Computed values

We ran r²SCAN+U and HSE06 on La2CoTi3O10 (I-4m2, tetragonal) (remark: signs depend on the cell's orientation) and found that its piezoelectric coefficient d15 is 0.3 pC/N and its piezoelectric coefficient d31 is -0.4 pC/N.
When AgMgInSe3 (Cm, monoclinic) is calculated with r²SCAN+rVV10 and r²SCAN (remark: signs depend on the cell's orientation), the piezoelectric coefficient d31 is -0.6 pC/N, the piezoelectric coefficient d32 is 5.1 pC/N, the piezoelectric coefficient d33 is -4.9 pC/N and the piezoelectric coefficient d35 is -6.1 pC/N.
We ran DFT-r2SCAN on SrZn2WN4 (I-42m, tetragonal) (remark: signs depend on the cell's orientation) and found that its piezoelectric coefficient d14 is -3.9 pC/N and its piezoelectric coefficient d36 is -7.1 pC/N.
We ran DFT-r2SCAN on SrZrSi3O9 (P-6c2, hexagonal) (remark: signs depend on the cell's orientation) and found that its piezoelectric coefficient d22 is 0.8 pC/N.
We ran DFT-r2SCAN on BeSiAsP (Cc, monoclinic) (remark: signs depend on the cell's orientation) and found that its piezoelectric coefficient d31 is 0.9 pC/N, its piezoelectric coefficient d32 is -0.9 pC/N, its piezoelectric coefficient d33 is 0.0 pC/N and its piezoelectric coefficient d35 is -0.1 pC/N.
When BiScS3 (R3c, rhombohedral) is calculated with DFT-r2SCAN (remark: signs depend on the cell's orientation), the piezoelectric coefficient d15 is 25.4 pC/N, the piezoelectric coefficient d22 is 15.5 pC/N, the piezoelectric coefficient d31 is 8.1 pC/N and the piezoelectric coefficient d33 is 7.1 pC/N.
We ran DFT-r2SCAN on BiTiNbO6 (P1, triclinic) (remark: signs depend on the cell's orientation) and found that its piezoelectric coefficient d11 is 0.0 pC/N, its piezoelectric coefficient d12 is -1.9 pC/N, its piezoelectric coefficient d13 is 0.2 pC/N, its piezoelectric coefficient d14 is 0.8 pC/N, its piezoelectric coefficient d15 is -3.8 pC/N and its piezoelectric coefficient d16 is 4.2 pC/N.
We ran DFT-r2SCAN on La2SeSF2 (P4mm, tetragonal) (remark: signs depend on the cell's orientation) and found that its piezoelectric coefficient d15 is 5.9 pC/N, its piezoelectric coefficient d31 is 3.1 pC/N and its piezoelectric coefficient d33 is -7.6 pC/N.